Simulation summary

rhombohedral BiScO3 [R3c] was studied in WC, where its volume of the unit cell (hexagonal axes, 30 atoms) equals 403.7 Å³.
Within PET-OMat-S (machine-learned potential), orthorhombic Zr2W2C3 [Imm2] is found to have a cell volume V (Z = 2) of 180.9 Å³ and a volume per atom of 12.92 Å³.